[DFT (r2SCAN)] CsNaHfTe3 (C2/c): volume of the conventional unit cell = 946.6 Å³, number of atoms in the cell = 24, volume per atom = 39.44 Å³
[DFT (r2SCAN)] tetragonal Y2ScAg (P4/mmm, no. 123): volume of the conventional unit cell = 107.3 Å³, number of atoms in the cell = 4
[WC] Hf2N2S (I4/mmm): volume of the conventional unit cell (Z = 2) = 197.4 Å³
[hybrid DFT (HSE06)] tetragonal In3P2As (I-4m2, no. 119): volume of the conventional unit cell (12 atoms) = 318.7 Å³